DFT results

Within HSE06, ScSbCo2O6 (R3, No. 146) (remark: not the ground state) is found to have a formation energy of -2.1 eV per atom. Within LDA, HfWSi (P-62m) (remark: doubtful: it includes the strain energy of another functional's geometry) is found to have a formation energy of -0.6 eV per atom.